Simulation summary

Task: estimate the r2SCAN result for intermetallic CaAg4Au4 [I4/mmm].
Answer: Ca 3d partial density of states at the Fermi level per eV per Ca atom 0.30, Ag 4d partial density of states at the Fermi level per eV per Ag atom 0.045 and Au 5d partial density of states at the Fermi level per eV per Au atom 0.064

Q: What does r²SCAN+rVV10 give for orthorhombic SrCaGe(001) on top of rhombohedral RbTbSe2(11-20)?
A: The work of separation is 0.67 J/m2, the shortest interatomic distance across the interface is 2.97 Å and the dipole potential step across the interface is -0.04 eV.

Task: estimate the r2SCAN result for In3GaAs3Bi [R3m] (remark: metallic, and in good metals electrons carry most of the heat; the lattice part leaves out scattering by electrons, so may be too high).
Answer: lowest zone-centre optic mode frequency (negative when imaginary) 30.06 cm-1, lattice thermal conductivity (κxx + κyy + κzz)/3 at 300 K 11.47 W/(m·K), lattice contribution to the c-axis thermal conductivity at 300 K 8.919 W/(m·K) and mean phonon thermal conductivity κph at 300 K, excluding phonon-isotope scattering 11.50 W/(m·K)

Q: What does r²SCAN+U give for the silver nickel fluoride Ag3NiF6 [P2_1/c]?
A: The elastic constant C44 is 18.0 GPa, the elastic constant C55 is 11.7 GPa, the elastic constant C66 is 26.1 GPa, the elastic constant C15 is 9.6 GPa, the elastic constant C25 is 6.4 GPa and the elastic constant C35 is -1.7 GPa.

Q: What does r²SCAN+rVV10 give for the cesium praseodymium scandium selenide Cs3Pr2ScSe6 [C2/m] (remark: 4f levels left out)?
A: The calculated minimum direct energy gap is 2.29 eV.

Q: What does r2SCAN give for intermetallic NbFe4Ru [F-43m]?
A: The D(EF) is 0.77 per eV per atom.

Q: What does r2SCAN give for ThPt [Cmcm]?
A: The bulk modulus K is 130 GPa.

Q: What does r2SCAN give for GaAl2B2N5 [R3m]?
A: The me* is 0.41 m_0.

Q: What does r2SCAN give for the tungsten manganese boride WMnB [Pnma]?
A: The elastic constant C11 is 564 GPa, the elastic constant C12 is 241 GPa, the elastic constant C13 is 143 GPa, the elastic constant C22 is 489 GPa, the elastic constant C23 is 186 GPa and the elastic constant C33 is 574 GPa.

Task: estimate the r2SCAN result for the strontium tin oxide Sr4Sn3O10 [I4/mmm].
Answer: percentage lattice strain Δa/a at 1% volume dilatation 0.34 and percent change in lattice parameter c per 1% change in volume 0.32

Q: What does r²SCAN with HSE06 band edges give for a Cl substitutional on O (Cl(O)) in 3R-LaCuO2 (under the most favorable growth conditions for the defect)?
A: The formation energy in the +1 charge state with the Fermi level at the valence band maximum is 0.28 eV.

Q: What does r2SCAN give for TiV2AuN [P4/mmm]?
A: The D(EF) is 0.37 per eV per atom.

Q: What does r2SCAN give for Zn2Cd3Se2Te3 [Imm2] (at 2 gigapascals)?
A: The volume per atom is 28.8 Å3/atom.

Task: estimate the r2SCAN result for the copper platinum sulfide CuPt4S8 [R-3m].
Answer: L* 70, CIE 1976 a* coordinate 1, b* value -3 and chroma in the CIE L*a*b* colour space 3

Q: What does r²SCAN+U give for the strontium cobalt indium oxide Sr2CoInO5 [Cmc2_1] (300 K)?
A: The frequency at 50% cumulative lattice thermal conductivity is 57 cm-1 and the frequency at 90% cumulative lattice thermal conductivity is 185 cm-1.

Q: What does HISS give for intermetallic CoNiCu [I4mm]?
A: The calculated band gap is 0.00 eV.